| Compound | Space group | Case | Functional | Result |
|---|---|---|---|---|
| Mg<sub>2</sub>Sr<sub>3</sub>Zn<sub>4</sub> | No. 12 | - | r2SCAN | ρ × λ (worst axis) 35.1 ×10⁻¹⁶ Ω m² |
| Sr6P3O2 | I4/mmm | - | r²SCAN+rVV10 | real part of the dielectric function at 633 nm 4.3; ε<sub>2</sub> at 633 nm 0.85 |
| Ca2Rh3As | R-3m | - | r2SCAN | electric field gradient V<sub>zz</sub> at Ca -0.42 ×10²¹ V/m²; EFG asymmetry parameter η at the Ca site 0.00; absolute value of eQV_zz/h at the calcium nucleus 0.416 MHz; highest-frequency Ca NQR line 0.089 MHz; electric field gradient V<sub>zz</sub> at Rh -5.30 ×10²¹ V/m²; EFG asymmetry parameter η at the Rh site 0.39 |
| AsCrOSi | No. 26 | at a temperature of 600 K | r2SCAN | median phonon mean free path for heat conduction 7.1 nm; median v<sub>g</sub> (heat carriers) 2.9 km/s; τ<sub>median</sub> of heat-conducting phonons 2.5 ps |
| As<sub>2</sub>CaNi<sub>2</sub>Zr | No. 194 | - | r2SCAN | number of electrons in occupied 4d states per Zr atom 3.1; zirconium 4d band centre (filled states only, Fermi level at zero) -2.77 eV; number of electrons in occupied 3d states per Ni atom 9.0; nickel 3d band centre (filled states only, Fermi level at zero) -1.90 eV; number of electrons in occupied 4s states per As atom 1.6; arsenic 4s band centre (filled states only, Fermi level at zero) -11.80 eV |
| CaPPt<sub>3</sub> | No. 129 | - | r2SCAN | minimum Pt–P interatomic distance 2.20 Å; minimum Ca–Pt interatomic distance 2.94 Å |
| AlPO4 | P21 | - | r2SCAN | dimensionless Fröhlich coupling strength for electrons 2.13; stabilisation energy of the electron polaron 192 meV; electron polaron mass 0.86 m_e; hole Fröhlich coupling constant 6.17; average longitudinal optical (LO) phonon energy 88 meV |
| Cd<sub>2</sub>O<sub>6</sub>PY | No. 148 | - | r2SCAN | lowest optical phonon frequency at Γ (imaginary shown as negative) 71.39 1/cm |
| Co0.75Zn0.25TiO3 | R-3 | random alloy | r²SCAN+U | average volume per atom 10 Å³ per atom |
| As<sub>2</sub>Se<sub>3</sub> | No. 2 | point defect Br<sub>Se</sub>, 2i site at (0.32, 0.78, 0.89), under the growth conditions most favorable for the defect | r²SCAN+rVV10 with HSE06 band edges | formation energy in the +1 charge state with the Fermi level at the valence band maximum 0.62 eV; formation energy in the 0 charge state with the Fermi level at the valence band maximum 1.45 eV; formation energy in the -1 charge state with the Fermi level at the valence band maximum 2.55 eV |
| Rb2FeSbF6 | I4/mmm | - | r²SCAN+U | number of electrons in occupied 5p states per Sb atom 1.7; mean energy of the filled antimony 5p states measured from the valence band edge -3.29 eV; number of electrons in occupied 2p states per F atom 5.7; mean energy of the filled fluorine 2p states measured from the valence band edge -5.23 eV |
| EuTiO3Cl | C2/m | - | r2SCAN | conduction-band effective mass 7.00 m_e |